We ran r2SCAN+rVV10 with HSE06 band edges on the selenium vacancy in monoclinic AsCdCsSe3 (P2_1/c, no. 14) (4e site at (0.21, 0.11, 0.47), most favorable growth conditions for the defect) (remark: further charges may be stable) and found that its formation energy (EF = Eg/2) is 1.36 eV. We ran r2SCAN+rVV10 with HSE06 band edges on substitutional carbon on the antimony site in tetragonal MgSnSb2 (magnesium tin antimonide) (I-42d, no. 122) (optimal growth conditions for forming the defect) and found that its formation energy (EF = Eg/2) is 2.75 eV. When an aluminum antisite on the carbon site in rhombohedral aluminum carbide (3a site at x = 0, y = 0, z = 0, growth conditions giving the lowest defect formation energy) is calculated with r2SCAN with HSE06 band edges (remark: further charges may be stable), the formation energy (EF = Eg/2) is 4.14 eV. We ran r2SCAN with HSE06 band edges on the scandium vacancy in orthorhombic BaAgScS3 (barium silver scandium sulfide) (Pnma, no. 62) (optimal growth conditions for forming the defect) and found that its formation energy (EF = Eg/2) is 0.56 eV.